First-principles data

1. Ga4SiSe4 [I-4, tetragonal]: HSE06 hybrid DFT net moment 0.00 μB per atom
2. ScMnNiSi2 [I-4m2]: r2SCAN meta-GGA net moment 0.00 μB per atom
3. Ba2SrRuO6 [I4/m, tetragonal]: r2SCAN meta-GGA net moment 0.20 μB per atom
4. YbAgO2 [R-3m, rhombohedral]: r2SCAN meta-GGA net moment 0.00 μB per atom
5. Cs3CeY2S6 [C2/m, monoclinic]: r2SCAN+rVV10 net moment 0.08 μB per atom
6. Sr2MnReO6 [Fm-3m, cubic]: DFT (PBEsol) (remark: doubtful) net moment 0.15 μB per atom [lab value: Sr2MnReO6 (double perovskite, P21/c): saturation moment per atom 0.28 μB (4.2 K, at 5 T)]
7. Ti6MnGe [R3m, rhombohedral]: r2SCAN meta-GGA net moment 0.00 μB per atom
8. Y2Si3 [Pnma, orthorhombic]: r2SCAN meta-GGA net moment 0.00 μB per atom
9. MgMnAl2O6 [R3, rhombohedral]: r2SCAN+U (remark: the magnetic order is undecided) net moment 0.30 μB per atom
10. MoReON3H2 [Pm]: r2SCAN+rVV10 net moment 0.00 μB per atom
11. Hf2NbFe5B2 [P4/mbm, tetragonal]: r2SCAN meta-GGA net moment 0.11 μB per atom
12. NiZnAl4 [I41/amd, tetragonal]: r2SCAN meta-GGA net moment 0.00 μB per atom
13. SrCuTeO5 [C2/c, monoclinic]: r2SCAN meta-GGA net moment 0.00 μB per atom
14. La2W2O9 [P-1, triclinic]: HSE06 hybrid DFT net moment 0.00 μB per atom
15. GaNb3N6 [R3, rhombohedral]: r2SCAN meta-GGA net moment 0.00 μB per atom
16. ZrCr2Al4 [I4/mmm, tetragonal]: r2SCAN meta-GGA net moment 0.00 μB per atom
17. Li2Ba3Pb5 [Immm, orthorhombic]: r2SCAN meta-GGA net moment 0.00 μB per atom
18. V2Cr13 [P-1]: r2SCAN meta-GGA net moment 0.00 μB per atom
19. SrLaY2Co [P4/mmm]: r2SCAN meta-GGA net moment 0.00 μB per atom
20. K4YNp3O12 [C2/m, monoclinic]: r2SCAN+U net moment 0.10 μB per atom
21. CoV [P63/mmc, hexagonal]: r2SCAN meta-GGA net moment 0.31 μB per atom
22. Gd4Se3S4 [C2/m, monoclinic]: r2SCAN+rVV10 net moment 0.00 μB per atom
23. V5Ir2Pt4 [Pbam, orthorhombic]: r2SCAN meta-GGA net moment 0.00 μB per atom
24. BaOsCl6 [R-3m, rhombohedral]: r2SCAN+rVV10 net moment 0.00 μB per atom
25. Ba2LaCu2Si2 [R-3m, rhombohedral]: r2SCAN+rVV10 net moment 0.00 μB per atom
26. Cu2InBS4 [I-4, tetragonal]: r2SCAN meta-GGA net moment 0.00 μB per atom
27. AgCrHfSe4 [Imma, orthorhombic]: r2SCAN meta-GGA net moment 0.00 μB per atom
28. TiVBe4 [F-43m]: r2SCAN meta-GGA net moment 0.46 μB per atom
29. Na2PaIrO6 [C2/m]: r2SCAN meta-GGA net moment 0.00 μB per atom
30. Cu4ZnO3 [P63/mmc, hexagonal]: r2SCAN meta-GGA net moment 0.00 μB per atom
31. CaSb2Te4 [R-3m]: r2SCAN+rVV10 net moment 0.00 μB per atom
32. V3CrCo12 [P4/mmm]: r2SCAN meta-GGA net moment 0.40 μB per atom